Computed values

LDA gives CsCl-type CeTe a net moment of 1.15 μB/formula unit.

r²SCAN gives Ti3Se4 (C2/m) a net moment of 0.00 μB/formula unit.

r2SCAN+rVV10 predicts that Li2TiS3 (C2/m) has a net moment of 0.00 μB/formula unit.

r2SCAN+rVV10 predicts that BeGa2Te2 (Ibam) has a net moment of 0.00 μB/formula unit.

LDA gives RhNi7 (Fm-3m) a net moment of 4.59 μB/formula unit.

r²SCAN predicts that FeBiO4 (Cmmm) (remark: other calculations of this phase find no net moment) has a net moment of 4.95 μB/formula unit.

TM predicts that Zr2FeN (P63/mmc) has a net moment of 1.02 μB/formula unit.

r²SCAN predicts that Lu3Si6N11 (P4bm) has a net moment of 0.00 μB/formula unit.

r²SCAN predicts that NaPd2H2 (P-3m1) has a net moment of 0.00 μB/formula unit.

r2SCAN+rVV10 predicts that Ca4As2Te (I-42d) has a net moment of 0.00 μB/formula unit.

r²SCAN gives LaPdBi2 (P4/nmm) a net moment of 0.00 μB/formula unit.

r²SCAN predicts that U6Co12Ge4C (Im-3m) has a net moment of 2.09 μB/formula unit.

r2SCAN+rVV10 predicts that Re2I3Cl5 (P2/c) has a net moment of 0.00 μB/formula unit.

vdW-DF-cx gives PtGeS3 (Pnma) a net moment of 0.00 μB/formula unit.

r2SCAN+rVV10 predicts that TlNpGeSe3 (P2_1/m) has a net moment of 4.00 μB/formula unit.

HSE06 predicts that Rb3GdSc2O6 (C2/m) (remark: the magnetic order is undecided) has a net moment of 7.00 μB/formula unit.

r2SCAN+rVV10 predicts that GaAt3 (C2/m) has a net moment of 0.00 μB/formula unit.

r2SCAN+U predicts that Y7GeW8O32 (P1) has a net moment of 0.00 μB/formula unit.

r2SCAN+rVV10 predicts that Mg5GeAs2 (R-3m) has a net moment of 0.00 μB/formula unit.

HSE06 predicts that Mn3FePd2Ni6 (Pmm2) (remark: another spin order may be lower) has a net moment of 19.91 μB/formula unit.

GGA-PBE predicts that PtPdCo2 (Pmmm) (remark: another spin order may be lower) has a net moment of 4.52 μB/formula unit.

r²SCAN gives CaMgCoSnS4 (P2_1/m) a net moment of 0.00 μB/formula unit.

r²SCAN gives Li2InSn (F-43m) a net moment of 0.00 μB/formula unit.

r2SCAN+rVV10 predicts that La5Ni2PtGa2Si3BrF (P3m1) (remark: the magnetic order is undecided) has a net moment of 0.65 μB/formula unit.

r²SCAN gives CoNi2B (Pnma) a net moment of 1.93 μB/formula unit.

OFR2 predicts that FeC2N2S2 (C2/m) (remark: not the ground state) has a net moment of 4.00 μB/formula unit.

r2SCAN+rVV10 gives Ge3Se7 (Cc) a net moment of 0.00 μB/formula unit.

LAK predicts that YbMnIn5 (P4/mmm) (remark: 4f moments left out; another spin order may be lower) has a net moment of 3.74 μB/formula unit.

r²SCAN gives Pa2O (I4_1/amd) a net moment of 0.00 μB/formula unit.

r²SCAN gives In6ReO12 (R-3) (remark: the magnetic order is undecided) a net moment of 1.00 μB/formula unit.

r²SCAN predicts that Li5Fe4As4 (P4mm) has a net moment of 0.00 μB/formula unit.

r²SCAN gives Lu4IrBi2 (I4/mcm) (remark: the magnetic order is undecided) a net moment of 0.68 μB/formula unit.